Computed values

| Formula | Space group | Case | Functional | Result |
|---|---|---|---|---|
| YZr2 | Cmcm | - | DFT-r2SCAN | hyperbolic window width 0.00 eV; average interband ε₂ between 800 and 2500 nm 44 |
| La6Co2Pd | P-31m, No. 162 | - | r2SCAN+rVV10 | ε2 at 3 eV excluding the intraband (Drude) term 13; ε2 at 5 eV excluding the intraband (Drude) term 4.0 |
| Pt12Pd3Ga | P4/mmm | neutral Pt vacancy (site 2 of 5), 32-atom cell, from the pure elements | PET-OMat-S (machine-learned potential) | ΔEf 0.68 eV |
| RbHgZnF6 | C2/m, No. 12 | - | DFT-r2SCAN | calculated E_gap with SO coupling 0.00 eV |